First-principles data

r²SCAN+rVV10 shifted to the HSE06 gap predicts that C17H16N2S3 in P-1 has a RI (long-wavelength limit) of 1.87, an electronic dielectric constant of 3.50, a real refractive index (589 nm) of 1.93, a long-wavelength birefringence of 0.172, a birefringence at 589 nm of 0.197 and a Vd of 18.
r²SCAN+U predicts that FeSc2PuO8 in Cmmm has a computed direct gap Eg^dir of 1.49 eV and a computed band gap in the presence of spin-orbit coupling of 1.24 eV.